monoclinic RaGdF5 (C2/c, No. 15) / DFT (r2SCAN) / Weiss temperature θW: 0.066 K